DFT results

formula, symmetry, system, functional, refractive index at 2000 nm, birefringence at 2000 nm
LiAsSe2, Cc, "gap: own, wavelength: 2000, thickness: 500", "r2SCAN with independent particles and r2SCAN's gap, at 2000 nm", 3.35, 0.561